At the HSE06+SOC level, free holes in Hg₂GeO₄ (space group Fddd) shows a thermoelectric power (TEP) at 600 K with doping of 1e+18 per cubic centimetre of 824 uV/K, a thermoelectric power (TEP) at 600 K with doping of 1e+19 per cubic centimetre of 625 uV/K, a thermoelectric power (TEP) at 600 K with doping of 1e+20 per cubic centimetre of 427 uV/K and a thermoelectric power (TEP) at 600 K with doping of 1e+21 per cubic centimetre of 233 uV/K.
According to DFT-HSE06, AlSiO2N (space group Pca21) has a calculated energy gap of 4.63 eV.
According to DFT-r2SCAN, the C₄₉-TiSi₂/GaP(110) interface has an interface energy E_int of 0.89 J/m^2.
According to DFT-r2SCAN, Zr2V3Ru (space group P63/mmc) has a G of 47.0 GPa, a Young's modulus of 129 GPa, a Poisson coefficient of 0.37, a ρ_calc of 7.32 g/cm³, an inverse volume compressibility of 162 GPa and an A^U of 1.1.
At the r²SCAN+U level, ordered Ba₀.₅Sr₀.₅MoO₃ (space group I4/mmm) shows a Mo–O nearest-neighbor distance of 1.97 Å, a Ba–O nearest-neighbor distance of 2.84 Å and a Sr–O nearest-neighbor distance of 2.84 Å.
According to DFT-r2SCAN, NiAl₂B₂ (space group P4/mbm) has an enthalpy of formation of -0.19 eV/atom.
According to DFT-r2SCAN, TiMoP₂ (space group P-3m1) has an enthalpy of formation of -0.92 eV/atom.
At the r²SCAN+rVV10 level, CsTlZn₂Cl₈ (space group R-3) shows a V_zz at the Zn nucleus of -4.40 ×10²¹ V/m², a Zn quadrupolar asymmetry parameter η_Q of 0.00, a Zn quadrupolar coupling constant C_Q (absolute value) of 13.0 MHz and a highest pure quadrupole resonance frequency of zinc of 3.90 MHz.